CdSiAsP (space group I212121), As-on-P antisite defect (As_P), in the growth that favours it most
functional: r2SCAN with HSE06 band edges
defect formation energy with E_F halfway between the VBM and CBM: 0.03 eV

BiHfZrO6 (space group Cmm2)
functional: r2SCAN
C44: 58.8 GPa
C55: 97.2 GPa
C66: 30.5 GPa

fcc Ag(100) on top of hexagonal AlN(10-10)
functional: r2SCAN+rVV10 with HSE06 band edges
remark: this method failed a lab check: a barrier's change between two metals on one substrate
n-type Schottky barrier: 3.18 eV
p-type Schottky barrier: 2.47 eV

Bi2SnTe4 (space group R-3m), (0001) slab, terminated by Te over Bi, from the bulk band edges
functional: r2SCAN+rVV10
surface electron affinity: 4.34 eV

SrHgPb (space group P63mc)
functional: r2SCAN
ρλ along the worst axis: 98.9 ×10⁻¹⁶ Ω m²

AlSbSe4 (space group C2/m)
functional: r2SCAN+rVV10
Al-3p N(E_F) per eV per Al atom: 0.020
Sb-5s N(E_F) per eV per Sb atom: 0.068
Sb-5p N(E_F) per eV per Sb atom: 0.015
Se-4p N(E_F) per eV per Se atom: 0.41

C13H6O4S5 (space group Cm)
functional: r2SCAN+rVV10
Pugh's ratio B/G: 2.18
longitudinal sound velocity: 3.38 km s⁻¹
transverse speed of sound: 1.80 km s⁻¹
average speed of sound: 2.02 km s⁻¹
Debye temperature: 256 K
κ_ph,min: 0.71 W m⁻¹ K⁻¹

trigonal tellurium, at 600 K
functional: r2SCAN+rVV10
median heat-carrier speed in the least thermally conductive direction: 1.0 km s⁻¹
median heat-carrier lifetime in the least thermally conductive direction: 5.3 ps

16H polytype of cadmium iodide (space group P63mc), ultrathin sheet, 2 layers
functional: r2SCAN+D3(BJ)
cleavage energy: 0.20 J/m²

Ti5Re3 (space group P4/mmm)
functional: PET-MAD-S 1.6 (machine-learned potential)
formation energy: -0.41 eV/atom

Ti5C4O (space group R-3m)
functional: r2SCAN
equilibrium crystal shape (ECS) elongation: 1
flatness of the minimum-surface-energy crystal shape: 1.27
area fraction of the dominant facet family in the Wulff shape: 76 %
Wulff-shape surface energy Σγ_hkl A_hkl/ΣA_hkl: 1.647 J/m²
E_f of a 5 nm nanoparticle: -1.221 eV/atom
sphericity of the Wulff shape: 0.84

β-Si3N4 (space group P63/m), C on Si's site next to interstitial O
functional: PBE0
remark: C_Si–O_i(-4) can rearrange into a lower defect; some electrons of C_Si–O_i(-4) may be the host's own; C_Si–O_i(-4) may not be converged; C_Si–O_i can rearrange into a lower defect
charge-state transition level (-2/-4) referenced to the VBM: 5.66 eV

La2NiPtP2 (space group P-6m2)
functional: r2SCAN
compression modulus: 118 GPa

ScZrTe4 (space group P2/m)
functional: r2SCAN+rVV10
Sc-3d N(E_F) per eV per Sc atom: 0.15
Zr-4d N(E_F) per eV per Zr atom: 0.20
Te-5s N(E_F) per eV per Te atom: 0.006
Te-5p N(E_F) per eV per Te atom: 0.43

CoPd5Se12 (space group C2/m)
functional: r2SCAN+rVV10
average Bader charge of Co: 0.57 e
average Bader charge of Pd: 0.29 e
average Bader charge of Se: -0.17 e

HfTi2C2 (space group R-3m), (10-11) slab, terminated by Ti over C and Hf
functional: r2SCAN
direction-averaged surface stress (tensile positive): 1.7 N/m